DFT results

Ti3NiIr2ZnAl2 (Amm2) by DFT (r2SCAN) => elastic constant (C44) 79.8 GPa, elastic constant (C55) 87.9 GPa, elastic constant (C66) 82.9 GPa
HfVAs (Pnma) by DFT (r2SCAN) => electrons per atom (filled shells, As 4p) 3.7, band centre from the Fermi level (filled shells, As 4p) -4.96 eV
Cs3RbMo2O8 (P-3m1) by DFT (r2SCAN) => theoretical least direct gap 5.05 eV
Na2Cd3O4 (C2/m) by hybrid DFT (HSE06) => theoretical band gap 1.18 eV
CrSbBr6 (C2) by r2SCAN+U+rVV10 => electron mass (along b) 5.8 m_e, electron mass (at 9° from the normal to the ab plane) 6.0 m_e, electron mass (at 9° from a) 22 m_e
cubic HfB12 (111) on a hexagonal Ru (0001) substrate by r2SCAN+rVV10 => work of separation 6.05 J/m², shortest distance across 2.14 Å, contact potential 1.04 eV
GaAl2N2As (P3m1), N_{As}⁰ center (site 2 of 2), 48-atom cell, from the pure elements by PET-OMat-S (machine-learned potential) => formation energy -1.52 eV
ordered Hf0.875Zr0.125O2 (I-4m2) by DFT (r2SCAN) => distance to the next valence band 0.00 eV
Hf3Rh2Zn3 (P-62m) by DFT (r2SCAN) (remark: metallic, and in good metals electrons carry most of the heat) => bulk over shear modulus 3.08, longitudinal sound speed 4.15 km/s, transverse sound speed 1.97 km/s, mean sound speed 2.22 km/s, Debye temperature 255 K, minimum lattice thermal conductivity 0.67 W/(m K)
Mg2In2S5(0001) surface (P-3m1) by band alignment in G0W0 (on r2SCAN's bands) => surface ionisation energy by G0W0 at the most stable face 7.02 eV, surface electron affinity by G0W0 4.41 eV
V4SiSb2 (I4/mcm) by DFT (r2SCAN) => resistivity times mean free path along worst axis 41.8 ×10⁻¹⁶ Ω m²
ScPd8Bi2 (Immm) by DFT (r2SCAN) => electrons per atom (filled shells, Bi 6p) 3.1, band centre from the Fermi level (filled shells, Bi 6p) -4.00 eV
Hf5Te8 (C2/m) by r2SCAN+rVV10 => plasma frequency 2.41 eV, rms Fermi velocity 4.04 ×10⁵ m/s, resistivity times mean free path 35.7 ×10⁻¹⁶ Ω m², lowest plasma frequency 1.35 eV, highest plasma frequency 2.83 eV, resistivity times mean free path along best axis 26.4 ×10⁻¹⁶ Ω m²
CaMg3SiN4 (I41/a), N vacancy, site 16f at 0.1 0.42 0.45 by r2SCAN with HSE06 band edges (remark: further charges may be stable) => transition level above valence band (+3/+2) 0.55 eV, transition level below conduction band (+3/+2) 3.15 eV, transition level above valence band (+2/+1) 1.05 eV, transition level below conduction band (+2/+1) 2.66 eV, transition level above valence band (+1/0) 3.44 eV, transition level below conduction band (+1/0) 0.27 eV
ZnNiF6 (R-3) by r2SCAN+U shifted to the HSE06 gap => refractive index at long wavelengths 1.93, electronic permittivity 3.74, refractive index at 589 nm 2.05, birefringence at long wavelengths 0.038, birefringence at 589 nm 0.049, Abbe number 10
Yb4Bi3 (I-43d) by r2SCAN+rVV10 => net magnetic moment 0.12 μB/atom
Ca2CuIn3 (P3m1) by DFT (r2SCAN) => volume 25.0 Å³/atom
TiGeTe (P4/nmm), on the lattice of HfGeTe by hybrid DFT (HSE06) => lowest optical phonon at the zone centre (negative if imaginary) 77.13 cm⁻¹
KCu4Cl7 (Pmn2_1) by r2SCAN+U+rVV10 => nearest neighbours (Cu–Cl) 2.21 Å, nearest neighbours (K–Cl) 3.29 Å
(In2O3)0.382(Ga2O3)0.244(SnO2)0.374 glass by r2SCAN+rVV10 (remark: a learned potential made the glass) => harmonic heat capacity (100 K) 0.170 J/(g K), harmonic heat capacity (150 K) 0.250 J/(g K), harmonic heat capacity (200 K) 0.312 J/(g K), harmonic heat capacity (250 K) 0.358 J/(g K), harmonic heat capacity (300 K) 0.391 J/(g K), harmonic heat capacity (400 K) 0.434 J/(g K)
NaClF2 (R-3m) by DFT (r2SCAN) => mean Bader charge (Na) 0.92 e, mean Bader charge (Cl) 0.32 e, mean Bader charge (F) -0.62 e
Li4CaTeI4 (C2/m) by DFT (r2SCAN) => volume 33.7 Å³/atom
Na3TlBi2Se6 (C2/m) by r2SCAN+rVV10 => electrons per atom (filled shells, Tl 6s) 1.2, band centre from the valence band top (filled shells, Tl 6s) -5.92 eV, electrons per atom (filled shells, Tl 6p) 1.5, electrons per atom (filled shells, Bi 6s) 2.0, band centre from the valence band top (filled shells, Bi 6s) -9.85 eV, electrons per atom (filled shells, Bi 6p) 2.2
LaAgIn5 (P4/mmm), -1.5% biaxial strain in the (001) plane by DFT (r2SCAN) => lattice constant a 4.801 Å, lattice constant c 7.743 Å, density 7.638 g/cm³, mean distance to the nearest neighbour 2.998 Å, shortest distance from Ag to its first shell of neighbours 2.865 Å, longest distance from Ag to its first shell of neighbours 2.865 Å
Hf5Si3 (P6_3/mcm) by DFT (r2SCAN) => mean linear thermal expansion (100 K) 4.6 ppm/K, mean linear thermal expansion (200 K) 6.6 ppm/K, mean linear thermal expansion (300 K) 7.2 ppm/K, mean linear thermal expansion (400 K) 7.5 ppm/K, mean linear thermal expansion (500 K) 7.6 ppm/K, mean linear thermal expansion (700 K) 7.8 ppm/K
Li2PbTeO6 (P312) by r2SCAN+rVV10 => density 7.20 g/cm³, energy above competing phases 27 meV/atom, cohesive energy 4.08 eV/atom
Th3PaSe4 (I4/mmm) by r2SCAN+rVV10 => volume 25.3 Å³/atom
Zr9Mo4O3 (P63/mmc) by DFT (r2SCAN) => field gradient Vzz (O) -1.22 ×10²¹ V/m², field gradient's asymmetry (O) 0.59, quadrupole coupling size (O) 0.754 MHz, highest NQR line (O) 0.213 MHz
LaPd2GaSb (P4/nmm), random substitutional alloy by DFT (r2SCAN) => mean nearest neighbour distances (Pd–Ga) 2.54 Å, mean nearest neighbour distances (Pd–Sb) 2.69 Å
BiSb3S4Te2 (Cm), +2% uniaxial strain along [010], other dimensions held by r2SCAN+D3(BJ) => mean distance to the nearest neighbour 2.752 Å, shortest distance from Bi to its first shell of neighbours 2.806 Å, longest distance from Bi to its first shell of neighbours 2.892 Å
BiCrSbO6 (P4_2nm) by r2SCAN+U => volume 12.2 Å³/atom
ordered Hf0.5Ti0.5S2 (C2/m) by r2SCAN+rVV10 shifted to the HSE06 gap => theoretical onset above band gap 0.11 eV, onset of direct absorption at 10 per μm 1.87 eV, direct absorption at 589 nm 19 per μm, efficiency of an ideal solar cell 0.5 μm thick by direct absorption 29.1 %